We ran r2SCAN with HSE06 band edges on a native Mo interstitial (Mo(i)) in Pr2MoB2O9 in P-1 (remark: further charges may be stable) and found that its number of unpaired spins in charge state +6 is 0.00, its number of unpaired spins in charge state +5 is 1, its number of unpaired spins in charge state +3 is 1, its number of unpaired spins in charge state +2 is 0.00, its number of unpaired spins in charge state +1 is 1 and its number of unpaired spins in charge state 0 is 2.
We ran r2SCAN+rVV10 with HSE06 band edges on a vacancy on the H sublattice (V(H)) in Na2CaP2S6·8H2O in C2/c (site 8f at 0.14 0.5 0.8) and found that its ZPL energy for electron capture by the +1 charge state is 2.65 eV and its classical barrier for nonradiative electron capture in the +1 charge state is 0.04 eV.
When Y3Rh2Ge3 in Cmcm is calculated with r2SCAN, the unscreened Drude plasma energy is 2.92 eV, the minimum unscreened ħω_p over polarizations is 2.13 eV, the lowest plasmon energy is 15.55 eV, the solar absorptance αs (opaque) is 50 %, the T_lum (film thickness 10 nm) is 33 % and the bandwidth of hyperbolic dispersion is 0.00 eV.
We ran r2SCAN+rVV10 with HSE06 band edges on a vacancy on the Sb sublattice (V(Sb)) in InAl2Sb3 in Cc (site 4a at 0.13 0.09 0.39, in the growth that favours it most) and found that its defect formation enthalpy with the Fermi energy at midgap is 2.20 eV.